Ni$_6$IrZn$_5$ (Immm, orthorhombic) was studied in DFT (r2SCAN), where its shortest Ni–Zn bond length equals 2.48 Å and its shortest Ni–Ir bond length equals 2.54 Å.